Ba2Cu2Ga [R-3m, #166] | r2SCAN+rVV10 | CIE L*: 75 | CIELAB a* (+ red, − green): 0.00 | CIELAB b*: 3 | C*: 3
Ti6CN5 [C2/m, #12] | r²SCAN | mean Bader charge on titanium atoms: 1.84 e | mean Bader charge on carbon atoms: -1.98 e | mean Bader charge on nitrogen atoms: -1.81 e
LuAgTe2 [P-421m], (100) surface, 6.9 Å film | HISS | surface electron affinity: 3.83 eV
AgCu2TaSe4 [P-42m, #111], Sr atom occupying an Ag lattice site (Sr_Ag), under the most favorable growth conditions for the defect | r2SCAN+rVV10 with HSE06 band edges | energy of formation for net charge +1 with the electron chemical potential at the VBM: 1.04 eV | energy of formation for net charge 0 with the electron chemical potential at the VBM: 2.86 eV | energy of formation for net charge -1 with the electron chemical potential at the VBM: 5.56 eV
NiRh4CuIn2 [P4/mmm, #123] | r²SCAN | Fermi-level DOS projected onto Ni 3d orbitals (per eV per Ni atom): 0.46 | Fermi-level DOS projected onto Rh 4d orbitals (per eV per Rh atom): 0.61 | Fermi-level DOS projected onto Cu 3d orbitals (per eV per Cu atom): 0.35 | Fermi-level DOS projected onto In 5s orbitals (per eV per In atom): 0.035 | Fermi-level DOS projected onto In 5p orbitals (per eV per In atom): 0.12
BaPtSn [P213] | r²SCAN | E_form: -0.96 eV per atom
Hf4AlC2As [P-6m2] | PBEsol | near-Fermi-level density of states (DOS, window half-width ≈ 0.2 eV): 0.436 states/eV per atom
In0.0625Ga0.9375As0.75P0.25/GaAs0.9375P0.0625 on GaAs(001) | HSE06 + spin-orbit coupling | ΔEc (GaAs0.9375P0.0625 relative to In0.0625Ga0.9375As0.75P0.25): -0.017 eV | ΔEv (In0.0625Ga0.9375As0.75P0.25 relative to GaAs0.9375P0.0625): -0.059 eV | calculated energy gap of In0.0625Ga0.9375As0.75P0.25: 1.430 eV | calculated energy gap of GaAs0.9375P0.0625: 1.354 eV